First-principles data

According to DFT-PBEsol, KMnBr6 (space group R-3) (remark: another spin order may be lower) has a magnetic moment of 3.12 μB per formula unit. According to DFT-r2SCAN, tetragonal SmTh2SnC (space group P4/mmm, No. 123) (remark: 4f moments left out) has a magnetic moment of 0.00 μB per formula unit.